Formula & Space group & System & Theory & Remark & Result \\
\hline
silver bismuth nickel fluoride (AgBiNiF$_{6}$) & No. 163 & - & r2SCAN+U & - & field gradient Vzz (Ag) 2.96 ×10²¹ V/m²; field gradient's asymmetry (Ag) 0.00; field gradient Vzz (Bi) 20.1 ×10²¹ V/m²; field gradient's asymmetry (Bi) 0.00; quadrupole coupling size (Bi) 205 MHz; highest NQR line (Bi) 34.2 MHz \\
copper gallium zirconium sulfide (CuGaZrS$_{3}$) & No. 63 & - & r2SCAN & - & density 4.46 g/cm³ \\
Nd2Be2SiO7 & P-421m & - & r2SCAN & signs depend on the cell's orientation & piezoelectric stress coefficient (e14) 0.40 C/m²; piezoelectric stress coefficient (e36) 0.39 C/m² \\
niobium sulfide (Nb$_{5}$S$_{8}$) & No. 149 & neutral V$_{S}$, 6l site at (0.33, 0.0, 0.56), under S-rich conditions & r2SCAN+rVV10 & - & unrelaxed formation energy 3.32 eV; change of net moment -0.4 μB \\
Ag$_{2}$ZnI$_{4}$ (silver zinc iodide) & No. 31 & - & r2SCAN+rVV10 and r2SCAN & - & largest longitudinal e 0.17 C/m²; largest longitudinal d 10.1 pC/N; largest shear d 20.6 pC/N; size of hydrostatic d 4.4 pC/N; largest longitudinal g 179 mV m/N; largest thickness coupling k2 1.3 % \\
(001) ErBi$_{2}$O$_{4}$Cl surface & No. 123 & terminated by a half layer of Cl, with Bi beneath & r2SCAN & 4f levels left out & computed gap at face 1.92 eV \\
Sr$_{2}$CrO$_{4}$Cl & No. 57 & - & r2SCAN+U & - & highest phonon frequency 911 cm-1; highest longitudinal phonon frequency at gamma 900 cm-1; mean phonon frequency 310 cm-1; Debye temperature of the mean phonon frequency 595 K; widest phonon gap 268 cm-1; zero point energy 57.6 meV/atom \\
strontium phosphide (SrP$_{3}$) & No. 12 & valence-band holes & HSE06 with spin–orbit coupling & - & Seebeck coefficient at 600 K (doping 1e+18 per cm³) 225 μV/K; Seebeck coefficient at 600 K (doping 1e+19 per cm³) 320 μV/K; Seebeck coefficient at 600 K (doping 1e+20 per cm³) 156 μV/K; Seebeck coefficient at 600 K (doping 1e+21 per cm³) 31 μV/K \\